Simulation summary

Task: estimate the r2SCAN+rVV10 result for PbAt2 [No. 186] (-1.2% [11-20] uniaxial strain).
Answer: lowest Γ-point phonon frequency excluding acoustic modes (imaginary reported as negative) 13.29 1/cm

Q: What does DFT-HSE06 give for Ba2CuTeO6 [No. 139]?
A: The calculated energy band gap is 3.0 eV.

Task: estimate the DFT-HSE06 result for Ra2LaPaO6 (radium lanthanum protactinium oxide) [No. 225].
Answer: calculated energy band gap 4.9 eV

Q: What does r2SCAN+rVV10 give for PaOI [R-3m]?
A: The energy offset ΔE to the next same-spin valence band is 0.00 eV.

Task: estimate the DFT-r2SCAN result for Ga6NP4As [P3m1] (at 10 GPa).
Answer: calculated energy band gap 0.0 eV

Q: What does optB88-vdW give for Na2CaHfTe4 (sodium calcium hafnium telluride) [No. 10] (remark: doubtful: the gap is so narrow that the bands may be inverted)?
A: The hole conductivity effective mass (directional harmonic mean) is 0.271 m₀.

Task: estimate the r2SCAN+rVV10 result for SrRhBi2 intermetallic [No. 71].
Answer: intraband plasma frequency 3.09 eV, square root of the mean-square Fermi velocity 4.48 ×10⁵ m/s, interconnect figure of merit ρλ 24.5 ×10⁻¹⁶ Ω m², minimum unscreened plasma frequency 2.72 eV, plasma frequency along the direction where it is highest 3.61 eV and resistivity scaling figure of merit ρλ for the best axis 18.8 ×10⁻¹⁶ Ω m²

Q: What does DFT-r2SCAN give for TaCuGeSi [No. 129]?
A: The mass density is 9.903 g cm⁻³, the nearest-neighbor distance averaged over all atoms is 2.511 Å, the lattice constant a is 3.629 Å, the c-axis length is 8.791 Å and the average distance from the Ta site to its 12 nearest neighbors is 2.795 Å.

Task: estimate the DFT-r2SCAN result for Sr2Pt intermetallic [No. 58].
Answer: Pt 5d orbital occupancy per atom 9.6 and normalized first moment of the occupied Pt 5d projected density of states about EF -2.73 eV

Task: estimate the DFT-r2SCAN result for SrRhAs2 (strontium rhodium arsenide) [No. 63].
Answer: abs. cross section per particle volume (small sphere in water, 400–700 nm) 23 μm²/μm³ and abs. cross section per particle volume (small sphere in water, 700–1350 nm) 8.6 μm²/μm³

Q: What does DFT (LDA) give for Na2Au2Ba2TeSe3 [P1] (remark: doubtful: it includes the strain energy of another functional's geometry)?
A: The heat of formation is -1.1 eV atom⁻¹.

Q: What does DFT-r2SCAN give for Gd2Ru2O7 [Fd-3m] (remark: may be too low, without LO-TO splitting)?
A: The high-frequency edge of the phonon DOS is 691 1/cm.

Task: estimate the mBEEF result for a (110) slab of Sr4Mg3Zn2 intermetallic (≈8-Å-thick layer with the outermost Zn substituted by In, indices in the ordered crystal's lattice basis).
Answer: workfunction 2.9 eV

Q: What does DFT-r2SCAN give for Heusler MnCo2Si [Fm-3m] (+4.5% biaxial strain in the (110) plane, other dimensions held)?
A: The nearest-neighbor distance averaged over all atoms is 2.450 Å, the shortest bond length from Co to its first coordination sphere is 2.444 Å and the distance from Co to its farthest first-shell neighbor is 2.537 Å.

Task: estimate the DFT-r2SCAN result for YMo2SbO9 [No. 15].
Answer: highest polar LO phonon frequency 996 1/cm

Q: What does DFT-HSE06 give for Na5InO4 [Pbca]?
A: The calculated energy band gap is 3.2 eV.